First-principles data

Calculations on CoSnSb (space group Pmn21) with r2SCAN yield a total magnetic moment of 0.00 μB per formula unit.

Calculations on In3S4 (space group Fd-3m) with r2SCAN+rVV10 yield a net magnetic moment of 0.00 μB/formula unit.

With r2SCAN, we obtain for Ni9Se2S4 (space group P321) a total spin moment of 0.00 μB/formula unit.

Calculations on ZrGeTe3 (space group Fdd2) with r2SCAN+rVV10 yield a magnetic moment per formula unit of 0.00 μB.

With r2SCAN+rVV10, we obtain for VSe2 (space group P-3m1) (remark: doubtful) a total spin moment of 1.07 μB/formula unit.

Calculations on ScCuGa3 (space group I4mm) with r2SCAN yield a total spin moment per formula unit of 0.00 μB.

With r2SCAN+rVV10, we obtain for Y3Au4Zn2 (space group Amm2) a total magnetic moment of 0.00 μB/formula unit.

Calculations on MnCoAl12 (space group Amm2) with PBE yield a net moment of 0.00 μB/formula unit.

Calculations on Sc10As3Se3 (space group P-62m) with r2SCAN yield a magnetic moment per formula unit of 0.00 μB.

Calculations on RuB144O23 (space group P3m1) with r2SCAN yield a magnetic moment of 0.00 μB per formula unit.

With r2SCAN, we obtain for TaRhCu (space group I4mm) a total magnetic moment per formula unit of 0.00 μB.

With r2SCAN, we obtain for Mg2Pd6P (space group Immm) a total magnetic moment per formula unit of 0.00 μB.

Calculations on Lu2MoO6 (space group P2/c) with r2SCAN yield a net moment of 0.00 μB/formula unit.

Calculations on Cs2KMoBr6 (space group Fm-3m) with revTPSS (remark: other calculations of this phase find no net moment) yield a net moment of 3.0 μB/formula unit.

With PBEsol, we obtain for OsAlO4 (space group P21/c) (remark: other calculations of this phase find no net moment) a net magnetic moment of 0.62 μB per formula unit.

Calculations on TaAu2 (space group P6/mmm) with r2SCAN yield a magnetic moment per formula unit of 0.00 μB.